| Formula | Symmetry | System | Method | Remark | Result |
|---|---|---|---|---|---|
| RhScTe | F4̄3m, no. 216 | mobile holes (h⁺) | r2SCAN with spin–orbit coupling | The undoped crystal's own electrons and holes change the coefficient by 10 μV/K or more up to 10¹⁹ per cm³ at 900 K, and the second set's often at heavier doping and lower temperature too. Those values hang on the gap, and on giving electrons and holes the same relaxation time. r2SCAN usually makes a gap too narrow. HSE06 gives these bands a gap of 0.91 eV | S (900 K, doping 1e+18 cm⁻³) 263 uV/K; S (900 K, doping 1e+19 cm⁻³) 391 uV/K; S (900 K, doping 1e+20 cm⁻³) 223 uV/K; S (900 K, doping 1e+21 cm⁻³) 94 uV/K |
| AgF₆K₃ | P2₁/c, no. 14 | - | r2SCAN shifted to the HSE06 gap | - | direct-transition absorption onset at α = 1 × 10⁴ cm⁻¹ 4.07 eV; theoretical absorption threshold measured from the band-gap energy 1.11 eV; direct-transition absorption onset at α = 10 × 10⁴ cm⁻¹ 4.57 eV; absorption coefficient at 589 nm from direct transitions 0.00 per μm; maximum theoretical PV efficiency for a 0.5-micrometer-thick absorber (direct absorption only) 0.0 % |